Formula  Space group  Functional  Remark  Result
RuK₂Br₆  #14  r²SCAN  -  unit cell volume (Z = 2) 559.4 Å³
CdAs₂  #14  r²SCAN  -  unit cell volume (Z = 8) 660.8 Å³
MgNbPt2  P4/mmm  r²SCAN  -  unit cell volume 63.29 Å³; number of atoms in the cell 4; volume per atom 15.82 Å³
Zr6CN4O  C2  HSE  -  unit cell volume 290.1 Å³; number of atoms in the cell 24; volume per atom 12.09 Å³
Al₂PtCo  #123  PET-OMat-S (machine-learned potential)  -  unit cell volume 52.92 Å³; number of atoms in the cell 4; volume per atom 13.23 Å³
GaN₃  #140  HSE  -  unit cell volume (16 atoms) 244.6 Å³
P₂Te₅  #43  optPBE-vdW  doubtful: it relaxed to a cell whose proportions differ from the given one's by over 8%  unit cell volume (56 atoms) 2257 Å³; volume per atom 40.31 Å³
CuAgTl₂S₂  #10  optB86b-vdW  -  unit cell volume 144.3 Å³; number of formula units Z 1
Sn₃S₄Se₂  #8  rVV10  -  unit cell volume 445.6 Å³; number of formula units Z 2; volume per atom 24.76 Å³
GeAs₂  #12  GGA-PBEsol  -  unit cell volume 115.4 Å³; number of formula units Z 2; volume per atom 19.24 Å³
UScSr₂O₆  #225  r²SCAN  -  unit cell volume (40 atoms) 590.4 Å³
PdV  #10  DFT-LDA  -  unit cell volume 26.56 Å³; number of formula units Z 1
Rh10TiGe5  Pm  GGA-PBEsol  -  unit cell volume (16 atoms) 221.0 Å³
Sn₂RuZr₆  #189  r²SCAN  -  unit cell volume (9 atoms) 196.9 Å³
CdSr₂O₂I₂  #12  DFT-LDA  -  unit cell volume 337.6 Å³; number of formula units Z 2; volume per atom 24.12 Å³
Cu3AgZn2Si2Te8  C2  GGA-PBEsol  -  unit cell volume (Z = 2) 856.8 Å³
CaSc2O4  Fd-3m  HSE  -  unit cell volume (Z = 8) 744.2 Å³
Mo₃S₃Br  #148  r²SCAN+rVV10  -  unit cell volume (hexagonal axes, Z = 6) 816.9 Å³
TiZrCe₂N₅  #36  r²SCAN  -  unit cell volume (36 atoms) 478.4 Å³
CdMg₂O₃  #164  DFT-LDA  -  unit cell volume (Z = 1) 61.32 Å³; volume per atom 10.22 Å³
TiBa₂PoO₆  #146  HSE  -  unit cell volume (hexagonal axes) 447.6 Å³; number of formula units Z 3
NbTiN₂  #123  optB88-vdW  -  unit cell volume 41.58 Å³; number of formula units Z 1; volume per atom 10.39 Å³
GeSi₇O₁₆  #65  HSE  -  unit cell volume 381.1 Å³; number of formula units Z 2
AlW4  I4/m  SevenNet-l3i5 (machine-learned potential)  -  unit cell volume (10 atoms) 160.2 Å³; volume per atom 16.02 Å³
Ga₄C  #215  DFT-LDA  -  unit cell volume 77.30 Å³; number of atoms in the cell 5
ordered Rb₀.₅K₀.₅PdF₃  #31  r²SCAN  -  unit cell volume 313.0 Å³; number of atoms in the cell 20; volume per atom 15.65 Å³
HgSrAsH  #156  GGA-PBEsol  -  unit cell volume (Z = 1) 82.50 Å³; volume per atom 20.62 Å³
Rh6NiPt  Cmmm  r²SCAN  -  unit cell volume 218.1 Å³; number of formula units Z 2; volume per atom 13.63 Å³
NaCl-type SnTe  -  r²SCAN  -  unit cell volume (8 atoms) 258.4 Å³
PbSnAlNaO₆  #146  GGA-PBEsol  -  unit cell volume (hexagonal axes, Z = 3) 355.6 Å³
CuBiS2  Pnma  GGA-PBEsol  -  unit cell volume 339.5 Å³; number of formula units Z 4
RuRh2Ga3  P4/mmm  GGA-PBEsol  -  unit cell volume (6 atoms) 80.22 Å³; volume per atom 13.37 Å³